| Crystal | Space group | Method | Plasma frequency [eV] | Root-mean-square Fermi velocity [×10⁵ m/s] | ρλ [×10⁻¹⁶ Ω m²] | ħω_p,min [eV] | Drude plasma energy (maximum over directions) [eV] | Resistivity–mean free path product along the best axis [×10⁻¹⁶ Ω m²] |
|---|---|---|---|---|---|---|---|---|
| Pd₂Pt₈Rh | C2/m, #12 | r2SCAN meta-GGA | 5.69 | 3.70 | 6.72 | 5.42 | 5.88 | 6.22 |
| CdNp2F11 | Ibam | r2SCAN+U | 0.64 | 0.84 | 109 | 0.25 | 0.98 | 48.5 |
| Sr8As5Te | I-4 | r2SCAN+rVV10 | 1.45 | 2.12 | 53.9 | 1.45 | 1.46 | 52.3 |
| Ga₂Sb₂Y₅ | Cmce, #64 | r2SCAN+rVV10 | 1.30 | 2.21 | 71.0 | 0.96 | 1.50 | 52.3 |